First-principles data

## Er₂BiThO₄ (P4/mmm)
r2SCAN results
remark: 4f moments left out
total spin moment: 0.00 μB/formula unit

## AgAuBr₂ (C2/m)
vdW-DF-cx results
total spin moment: 0.00 μB/formula unit

## Ca4Cu3S5 (P63/mmc)
r2SCAN results
total spin moment: 0.00 μB/formula unit

## Ba₃FeGe₅O₁₄ (C2)
r2SCAN+U results
total spin moment: 4.00 μB/formula unit

## Ag₃Mn₄ZrO₁₂ (Im3̄)
r2SCAN+U results
total spin moment: 11.0 μB/formula unit

## CoPt₆Sn (P4/mmm)
N12 results
remark: another spin order may be lower
total spin moment: 3.30 μB/formula unit

## CdMnAsCl (P6̄m2)
rVV10+U results
remark: another spin order may be lower
total spin moment: 5.00 μB/formula unit

## Sc2Ge2SeF13 (P-1)
r2SCAN+rVV10 results
total spin moment: 0.00 μB/formula unit

## Eu(NH₃)₂Br₂ (C2/m)
r2SCAN+rVV10 results
total spin moment: 7.00 μB/formula unit

## PbMgGe2O6 (P-3)
r2SCAN+rVV10 results
total spin moment: 0.00 μB/formula unit

## FeAl(PO₄)₂ (P1)
r2SCAN+U results
total spin moment: 0.00 μB/formula unit

## tristrontium magnesium disilicate (C2/c)
r2SCAN results
total spin moment: 0.00 μB/formula unit

## cobalt antimonate (P4₂/mnm)
PBE+D3 results
remark: D3 may have made this false; in its own antiferromagnetic order
total spin moment: 0.00 μB/formula unit

## BaCa₂F₆ (Immm)
r2SCAN results
total spin moment: 0.00 μB/formula unit

## Cu2HgI4 (P-42m)
r2SCAN+rVV10 results
total spin moment: 0.00 μB/formula unit

## PaOs (Pm-3m)
r2SCAN results
total spin moment: 0.00 μB/formula unit

## FrEuSiS4 (P212121)
r2SCAN+rVV10 results
total spin moment: 6.00 μB/formula unit

## SrAs₂O₆ (P3̄1m)
HSE06 results
total spin moment: 0.00 μB/formula unit

## CaCdHf₂O₆ (R3)
r2SCAN results
total spin moment: 0.00 μB/formula unit

## germanium difluoride (P2₁2₁2₁)
r2SCAN+rVV10 results
total spin moment: 0.00 μB/formula unit

## Gd₂FeRh₅C₂ (P4/mbm)
PBE+U results
remark: another spin order may be lower
total spin moment: 10.36 μB/formula unit

## LiEuSb (P6₃/mmc)
r2SCAN results
total spin moment: 7.00 μB/formula unit

## Th₃RuTe₂ (C2/m)
r2SCAN+rVV10 results
total spin moment: 0.00 μB/formula unit

## PrTeCl (P4/nmm)
LC-ωPBE results
remark: other calculations of this phase find no net moment
total spin moment: 2.00 μB/formula unit